tetragonal FrRb2NbTe4 (I-42m) by PET-MAD-S 1.6 (machine-learned potential) → unit cell volume 734.7 Å³, number of atoms in the cell 16
orthorhombic BaMg2S3 (Immm) by r2SCAN → cell volume 277.0 Å³, number of atoms in the cell 12, volume per atom 23.08 Å³
Ca2NiH6 (I4/mmm) by r2SCAN → unit cell volume 164.2 Å³, number of atoms in the cell 18
LiAlO2 (Pna21) by r2SCAN → unit-cell volume (16 atoms) 160.7 Å³
Rb2GeF6 (P-3m1) by r2SCAN → conventional cell volume 140.5 Å³, number of formula units Z 1, volume per atom 15.61 Å³
monoclinic TaMo7 (C2/m) by PET-OMAD-S (machine-learned potential) → unit cell volume 249.3 Å³, number of atoms in the cell 16
monoclinic LiNiO2 (lithium nickel oxide) (P21/c) by r²SCAN+U → cell volume (16 atoms) 132.2 Å³
Mg5CdTe6 (P31m) by r2SCAN → cell volume (12 atoms) 408.6 Å³